Simulation summary

Calculations on In3AlAs3Sb [#25] with BLYP yield a volume of the conventional unit cell of 253.8 Å³, a number of atoms in the cell of 8 and a volume per atom of 31.73 Å³.

Calculations on GaSnTe2 [#123] with PET-OMat-S (machine-learned potential) yield a volume of the conventional unit cell of 118.8 Å³ and a number of formula units Z of 1.

With DFT-PBEsol, we obtain for MgGe3S2Se2 [#166] a volume of the conventional unit cell (hexagonal axes, 24 atoms) of 482.2 Å³ and a volume per atom of 20.09 Å³.

With DFT-r2SCAN, we obtain for BaBi4O9 [P2/c] a volume of the conventional unit cell of 444.6 Å³ and a number of atoms in the cell of 28.

With DFT-r2SCAN, we obtain for thallium(I) orthovanadate [#186] a volume of the conventional unit cell of 333.8 Å³, a number of formula units Z of 2 and a volume per atom of 20.86 Å³.

With SevenNet-0 (machine-learned potential), we obtain for SrPbO3 [Pm-3m] a volume of the conventional unit cell (Z = 1) of 78.93 Å³.

Calculations on Sm4EuNi3C [#11] with DFT-r2SCAN yield a volume of the conventional unit cell of 409.1 Å³, a number of formula units Z of 2 and a volume per atom of 22.73 Å³.

With SevenNet-l3i5 (machine-learned potential), we obtain for IrAl3 [#194] a volume of the conventional unit cell (Z = 2) of 124.8 Å³.